DFT results

crystal	functional	result
palmierite-type Ba$_3$V$_2$O$_8$(01$\bar{1}$2) on top of monoclinic BiScO$_3$(010)	r2SCAN+rVV10	shortest film–substrate distance 2.15 Å
WC-type ZrTe(11$\bar{2}$0) on top of tetragonal BaTe$_3$(100)	r2SCAN+rVV10	shortest film–substrate distance 2.84 Å; interface dipole -1.05 eV
orthorhombic Sb$_2$Se$_3$(101) on top of cubic Ge(100), coincidence cell 4	r2SCAN+rVV10	shortest film–substrate distance 2.25 Å; interface dipole 1.03 eV
B2 YbIn(110) on top of trigonal Cs$_2$PtC$_2$(10$\bar{1}$0)	r2SCAN+rVV10	shortest film–substrate distance 2.67 Å; interface dipole 2.68 eV
α-Co$_2$Si(100) on top of cubic AlP(110)	r2SCAN+rVV10	shortest film–substrate distance 2.11 Å; interface dipole -0.870 eV
hexagonal TaS$_2$(0001) on top of tetragonal NbP(001), coincidence cell 3	r2SCAN+rVV10	shortest film–substrate distance 2.43 Å
cubic TiC(100) on top of orthorhombic ScAlN$_2$(100) [wurtzite (11-20)]	r2SCAN+rVV10	shortest film–substrate distance 1.40 Å; interface dipole -0.12 eV
monoclinic Zn$_3$Mo$_2$O$_9$(001) on top of cubic pyrochlore Ca$_2$Ta$_2$O$_7$(100)	r2SCAN+rVV10	shortest film–substrate distance 1.93 Å; interface dipole 0.0492 eV